DFT results

MnCo5Ga4 (P4/mmm) | DFT (r2SCAN) | ΔE_hull 12 meV atom⁻¹ | energy of cohesion 4.02 eV per atom | DOS at E_F 0.35 per eV per atom | unenhanced Sommerfeld coefficient γ 8.2 mJ/(mol K²) | crystal density 8.92 g/cm^3
TaFe4Al3 (P4/mmm) | DFT (r2SCAN) | ΔE_hull 83 meV atom⁻¹ | energy of cohesion 4.87 eV per atom | DOS at E_F 0.25 per eV per atom | unenhanced Sommerfeld coefficient γ 4.72 mJ/(mol K²) | crystal density 7.83 g/cm^3 | ΔE_f with SOC -0.196 eV per atom